First-principles data

ScMgAgSn [Pmmm, no. 47] | r2SCAN | E_hull 57 meV per atom | E_coh 3.36 eV atom⁻¹ | electronic density of states at the Fermi level N(E_F) 0.41 per eV per atom | Sommerfeld parameter γ from the bare DOS at E_F 3.84 mJ/(mol K²) | volumetric mass density 5.95 g/cm3 | formation enthalpy with spin-orbit coupling -0.396 eV atom⁻¹
Sc2Co17 [R-3m, no. 166] | r2SCAN | E_hull 14 meV per atom | E_coh 4.73 eV atom⁻¹ | electronic density of states at the Fermi level N(E_F) 0.84 per eV per atom | Sommerfeld parameter γ from the bare DOS at E_F 37.6 mJ/(mol K²) | volumetric mass density 7.91 g/cm3
TaNb4Rh5 [P4/mmm, no. 123] | r2SCAN | E_hull 17 meV per atom | E_coh 6.55 eV atom⁻¹ | electronic density of states at the Fermi level N(E_F) 0.78 per eV per atom | Sommerfeld parameter γ from the bare DOS at E_F 18.4 mJ/(mol K²) | volumetric mass density 11.34 g/cm3 | formation enthalpy with spin-orbit coupling -0.463 eV atom⁻¹
RhPt12Sn3 [P4/mmm, no. 123] | r2SCAN | E_hull 35 meV per atom | E_coh 5.48 eV atom⁻¹ | electronic density of states at the Fermi level N(E_F) 0.74 per eV per atom | Sommerfeld parameter γ from the bare DOS at E_F 27.7 mJ/(mol K²) | volumetric mass density 18.15 g/cm3 | formation enthalpy with spin-orbit coupling -0.237 eV atom⁻¹
BaMg4In8 [I4/mmm, no. 139] | r2SCAN | E_hull 37 meV per atom | E_coh 2.40 eV atom⁻¹ | electronic density of states at the Fermi level N(E_F) 0.38 per eV per atom | Sommerfeld parameter γ from the bare DOS at E_F 11.4 mJ/(mol K²) | volumetric mass density 5.73 g/cm3
Ca2Ga3Al [Cm, no. 8] | r2SCAN | E_hull 17 meV per atom | E_coh 3.24 eV atom⁻¹ | electronic density of states at the Fermi level N(E_F) 0.26 per eV per atom | Sommerfeld parameter γ from the bare DOS at E_F 3.72 mJ/(mol K²) | volumetric mass density 4.11 g/cm3
Y4AgInO [Cmcm, no. 63] | r2SCAN | E_hull 86 meV per atom | E_coh 4.65 eV atom⁻¹ | electronic density of states at the Fermi level N(E_F) 0.19 per eV per atom | Sommerfeld parameter γ from the bare DOS at E_F 3.22 mJ/(mol K²) | volumetric mass density 5.83 g/cm3
Cs5SrBr6 [C2/m] | r2SCAN+rVV10 | E_hull 87 meV per atom | E_coh 3.16 eV atom⁻¹ | electronic density of states at the Fermi level N(E_F) 0.32 per eV per atom | Sommerfeld parameter γ from the bare DOS at E_F 9.1 mJ/(mol K²) | volumetric mass density 3.78 g/cm3